First-principles data

Ca2GeS4 (space group Pnma); r2SCAN; unit cell volume (28 atoms): 710.9 Å³
tetragonal Ti$_{6}$Ni$_{17}$Si$_{7}$ (space group I4mm); r2SCAN; unit-cell volume: 697.2 Å³; number of formula units Z: 2